## Mg7(HAsO4)4(AsO4)2 in P-1
r2SCAN meta-GGA results
distance to the next valence band: 0.08 eV

## alpha-stannous pyrophosphate in P2₁/c, monoclinic
r2SCAN meta-GGA results
distance to the next valence band: 0.07 eV

## Pr₂(I₂O₆)(IO₃)₄ in P2₁/c, monoclinic
r2SCAN meta-GGA results
distance to the next valence band: 0.00 eV

## C₄H₂₁NO₆ in P2₁/m, monoclinic
r2SCAN+rVV10 results
distance to the next valence band: 0.00 eV

## Ba₅Bi₃F in I4/mcm, tetragonal
r2SCAN+rVV10 results
distance to the next valence band: 0.00 eV

## C₁₁H₁₀ClNO₃ in P2₁, monoclinic
r2SCAN+rVV10 results
distance to the next valence band: 0.00 eV

## Ca₃SeO₆ in R-3, rhombohedral
r2SCAN meta-GGA results
distance to the next valence band: 0.01 eV

## Bi3AsTe6 in R3m
r2SCAN+rVV10 results
distance to the next valence band: 0.11 eV

## Au₂Sb₃Xe₂F₁₉ in P-1, triclinic
r2SCAN+rVV10 results
distance to the next valence band: 0.65 eV

## Cs₃SbTe₄ in I-43m, cubic
r2SCAN+rVV10 results
distance to the next valence band: 0.00 eV

## BaU2O7 in I41/amd
r2SCAN meta-GGA results
distance to the next valence band: 0.00 eV

## CsNa2TlI4 in P2/m
r2SCAN+rVV10 results
distance to the next valence band: 0.37 eV

## PaOTeI in R3m, rhombohedral
r2SCAN+rVV10 results
distance to the next valence band: 0.00 eV

## C₆H₁₈CaN₂O₇ in C2/c, monoclinic
r2SCAN+rVV10 results
distance to the next valence band: 0.00 eV

## Sc₃(SeO₃)₄F in P6₃, hexagonal
r2SCAN meta-GGA results
distance to the next valence band: 0.00 eV

## C₂₄H₂₈B₂CaN₁₆O₂ in P-1, triclinic
r2SCAN+rVV10 results
distance to the next valence band: 0.04 eV

## RbKNa₂Br₄ in P2/m, monoclinic
r2SCAN+rVV10 results
distance to the next valence band: 0.00 eV

## AgAlSiSe₄ in I-4, tetragonal
r2SCAN+rVV10 results
distance to the next valence band: 0.64 eV

## NaOH·4H₂O in C2, monoclinic
r2SCAN+rVV10 results
distance to the next valence band: 0.02 eV

## Sr3P3N7 in P2/c
r2SCAN meta-GGA results
distance to the next valence band: 0.00 eV

## CsNa₂Pb₂Br₇ in I4/mmm, tetragonal
r2SCAN+rVV10 results
distance to the next valence band: 0.30 eV

## CaLa₂TiO₆ in R-3, rhombohedral
r2SCAN meta-GGA results
distance to the next valence band: 0.18 eV

## Tl₂OsO₂F₄ in C2/m, monoclinic
r2SCAN meta-GGA results
distance to the next valence band: 1.27 eV

## NaSn₂IBr₄ in C2/m, monoclinic
r2SCAN+rVV10 results
distance to the next valence band: 0.31 eV